{"formula": "Na5H7Se4O18", "sg": "P-1", "case": "n-type conduction", "xc": "r2SCAN with spin–orbit coupling", "(PF/τ)_max (300 K) [×10¹⁰ W/(m K² s)]": 3.2, "(PF/τ)_max (600 K) [×10¹⁰ W/(m K² s)]": 8.6, "(PF/τ)_max (900 K) [×10¹⁰ W/(m K² s)]": 14}
{"formula": "Rb2TiBr6", "sg": "Fm-3m", "case": "n-type conduction", "xc": "HSE06 with spin–orbit coupling", "(PF/τ)_max (300 K) [×10¹⁰ W/(m K² s)]": 21, "(PF/τ)_max (600 K) [×10¹⁰ W/(m K² s)]": 28, "(PF/τ)_max (900 K) [×10¹⁰ W/(m K² s)]": 27}
{"formula": "Na2TeO4", "sg": "Pbcn", "case": "n-type conduction", "xc": "HSE06 with spin–orbit coupling", "(PF/τ)_max (300 K) [×10¹⁰ W/(m K² s)]": 3.0, "(PF/τ)_max (600 K) [×10¹⁰ W/(m K² s)]": 8.6, "(PF/τ)_max (900 K) [×10¹⁰ W/(m K² s)]": 14}
{"formula": "shannonite (Pb2O(CO3))", "case": "n-type conduction", "xc": "HSE06 with spin–orbit coupling", "(PF/τ)_max (300 K) [×10¹⁰ W/(m K² s)]": 14, "(PF/τ)_max (600 K) [×10¹⁰ W/(m K² s)]": 27, "(PF/τ)_max (900 K) [×10¹⁰ W/(m K² s)]": 34}
{"formula": "Mg2TeS", "sg": "I-42d", "case": "holes", "xc": "HSE06 with spin–orbit coupling", "(PF/τ)_max (300 K) [×10¹⁰ W/(m K² s)]": 12, "(PF/τ)_max (600 K) [×10¹⁰ W/(m K² s)]": 22, "(PF/τ)_max (900 K) [×10¹⁰ W/(m K² s)]": 26}
{"formula": "β-AgVO3", "sg": "Cm", "case": "n-type conduction", "xc": "HSE06 with spin–orbit coupling", "(PF/τ)_max (300 K) [×10¹⁰ W/(m K² s)]": 12, "(PF/τ)_max (600 K) [×10¹⁰ W/(m K² s)]": 21, "(PF/τ)_max (900 K) [×10¹⁰ W/(m K² s)]": 23}
{"formula": "Hg2CdTe2S", "sg": "Cmc2_1", "case": "n-type conduction", "xc": "HSE06 with spin–orbit coupling", "(PF/τ)_max (300 K) [×10¹⁰ W/(m K² s)]": 0.84, "(PF/τ)_max (600 K) [×10¹⁰ W/(m K² s)]": 2.3, "(PF/τ)_max (900 K) [×10¹⁰ W/(m K² s)]": 4.4}
{"formula": "CuHg2BSe4", "sg": "I-4", "case": "holes", "xc": "r2SCAN with spin–orbit coupling", "remark": "The undoped crystal's own electrons and holes change the coefficient by 10 μV/K or more up to 10¹⁹ per cm³ at 300 K, up to 10²⁰ at 600 K and up to 10²⁰ at 900 K, and the second set's often at heavier doping and lower temperature too. Those values, of which some even have their sign reversed, hang on the gap, and on giving electrons and holes the same relaxation time. r2SCAN usually makes a gap too narrow", "(PF/τ)_max (300 K) [×10¹⁰ W/(m K² s)]": 14, "(PF/τ)_max (600 K) [×10¹⁰ W/(m K² s)]": 42, "(PF/τ)_max (900 K) [×10¹⁰ W/(m K² s)]": 60}
{"formula": "BaGe2As2", "sg": "P4_2mc", "case": "n-type conduction", "xc": "r2SCAN with spin–orbit coupling", "remark": "The undoped crystal's own electrons and holes change the coefficient by 10 μV/K or more up to 10¹⁸ per cm³ at 600 K and up to 10¹⁹ at 900 K, and the second set's often at heavier doping and lower temperature too. Those values hang on the gap, and on giving electrons and holes the same relaxation time. r2SCAN usually makes a gap too narrow. HSE06 gives these bands a gap of 0.69 eV", "maximum S²σ/τ at 300 K for abs(S) ≥ 100 μV/K [×10¹⁰ W/(m K² s)]": 10}
{"formula": "Cu2HgSiTe2Se2", "sg": "C2", "case": "valence-band holes", "xc": "HSE06 with spin–orbit coupling", "(PF/τ)_max (300 K) [×10¹⁰ W/(m K² s)]": 7.7, "(PF/τ)_max (600 K) [×10¹⁰ W/(m K² s)]": 28, "(PF/τ)_max (900 K) [×10¹⁰ W/(m K² s)]": 50}
{"formula": "BaTi6O13", "sg": "P-1", "case": "n-type conduction", "xc": "r2SCAN with spin–orbit coupling", "remark": "The electrons are so heavy that they may hop rather than move in bands, which the calculation assumes", "(PF/τ)_max (300 K) [×10¹⁰ W/(m K² s)]": 7.9}
{"formula": "Pb4Zr3TiO12", "sg": "Cm", "case": "holes", "xc": "r2SCAN with spin–orbit coupling", "(PF/τ)_max (300 K) [×10¹⁰ W/(m K² s)]": 13, "(PF/τ)_max (600 K) [×10¹⁰ W/(m K² s)]": 34, "(PF/τ)_max (900 K) [×10¹⁰ W/(m K² s)]": 50}